Simulation summary

* A15 V3Sb in Pm-3n: rVV10 volume of the conventional unit cell (8 atoms) 121.9 Å³, volume per atom 15.24 Å³
* Mg₄ZnHgO₆ in No. 12: DFT-LDA volume of the conventional unit cell 245.0 Å³, number of formula units Z 2
* Mn₂N in No. 63: r2SCAN meta-GGA volume of the conventional unit cell (12 atoms) 132.0 Å³, volume per atom 11.00 Å³
* Hg₂Cd₃Te₅ in No. 160: GGA-PBEsol volume of the conventional unit cell (hexagonal axes) 1032 Å³, number of formula units Z 3
* Cr6B in R-3m: r2SCAN meta-GGA volume of the conventional unit cell (hexagonal axes) 240.9 Å³, number of atoms in the cell 21
* Co₃Ni in No. 194: r2SCAN meta-GGA volume of the conventional unit cell (Z = 2) 84.80 Å³
* C₈H₉NOS in No. 2: rVV10 volume of the conventional unit cell 387.8 Å³, number of atoms in the cell 40
* PbCdSe2 in Cm: PET-OMAD-S (machine-learned potential) volume of the conventional unit cell 604.7 Å³, number of formula units Z 6